Computed values

- ZrFeAl in Amm2: PBE conventional cell volume (24 atoms) 381.6 Å³
- rock-salt PbSe in Fm3̄m: WC volume of the conventional unit cell (Z = 4) 226.7 Å³
- InP: PET-OMAD-S (machine-learned potential) cell volume 203.4 Å³, number of atoms in the cell 8
- In₂AlAs₂Sb in I4̄m2: PET-MAD-S 1.6 (machine-learned potential) volume of the unit cell (12 atoms) 340.6 Å³
- BaS3 in P-421m: r2SCAN volume of the conventional unit cell (Z = 2) 201.5 Å³, volume per atom 25.19 Å³
- Ni2Ir2S5 in Cm: r2SCAN+rVV10 unit cell volume 2317 Å³, number of formula units Z 16
- MgAg₂SnSe₄ in I4̄: LDA cell volume V 412.4 Å³, number of atoms in the cell 16
- CsHgBrI2 in P21/m: PBEsol cell volume (10 atoms) 445.3 Å³
- Sn₂ZrTiO₆ in P4mm: PBE unit cell volume 143.4 Å³, number of atoms in the cell 10
- CsInSe₂ in C2: PBE unit cell volume (Z = 8) 1187 Å³
- RbLiZnO₂ in I4̄m2: r2SCAN volume of the conventional unit cell 139.9 Å³, number of formula units Z 2, volume per atom 13.99 Å³
- PdNiGe in P4/nmm: r2SCAN volume of the unit cell 81.07 Å³, number of atoms in the cell 6
- Sc₂ON in P4/mmm: r2SCAN unit cell volume (4 atoms) 44.48 Å³, volume per atom 11.12 Å³
- Ba₂CaScSb₂ in P4̄m2: r2SCAN unit cell volume 211.1 Å³, number of atoms in the cell 6, volume per atom 35.18 Å³
- Sn₂PbSi₅ in P4̄2m: r2SCAN unit cell volume 205.8 Å³, number of atoms in the cell 8, volume per atom 25.73 Å³
- InSb: LDA unit cell volume 272.1 Å³, number of atoms in the cell 8
- Li₂CaGeO₄ in Pmn2₁: r2SCAN unit cell volume (Z = 2) 181.3 Å³
- RbK2InCl4 in P2/m: PBEsol unit cell volume (Z = 1) 253.5 Å³
- AuCu3-type ScGa₃: vdW-DF-C09 cell volume V 67.72 Å³, number of formula units Z 1
- RuW₃Ni₂Cu₂Al₈ in Fmmm: r2SCAN+rVV10 cell volume V (Z = 4) 865.5 Å³, volume per atom 13.52 Å³
- Zr₃TiC₂In₂ in P3m1: SOGGA11 volume of the conventional unit cell 145.0 Å³, number of formula units Z 1, volume per atom 18.13 Å³
- Zn₂TeS in P4/mmm: PBE unit cell volume 81.84 Å³, number of formula units Z 1
- Zn₈Ga₁₅ZrO₃₂ in R3̄m: r2SCANh unit-cell volume (hexagonal axes) 1761 Å³, number of formula units Z 3, volume per atom 10.48 Å³
- BaNi2Ga2 in Cmcm: r2SCAN unit cell volume (Z = 4) 421.8 Å³
- TiTaZnC in R3m: PET-MAD-S 1.6 (machine-learned potential) volume of the conventional unit cell (hexagonal axes, 12 atoms) 164.4 Å³
- LaFePO in P4/nmm: r2SCAN volume of the conventional unit cell 137.6 Å³, number of formula units Z 2
- CuGaI₄ in I4̄: HSE06+D3 volume of the conventional unit cell 405.4 Å³, number of atoms in the cell 12, volume per atom 33.78 Å³
- ZnAlPSe in R3m: LDA unit cell volume (hexagonal axes, Z = 3) 249.9 Å³
- TaNb4Te4 in P-1: r2SCAN cell volume 413.1 Å³, number of formula units Z 2
- LaV2 in P6/mmm: PBEsol (remark: not the ground state; doubtful) volume of the conventional unit cell (Z = 1) 59.45 Å³
- Ge₂STe in R3m: MACE-MPA-0 (machine-learned potential) cell volume V (hexagonal axes) 296.5 Å³, number of formula units Z 3
- Mg₅ZnS₆ in P4/mmm: PBE+D3 cell volume V (12 atoms) 210.8 Å³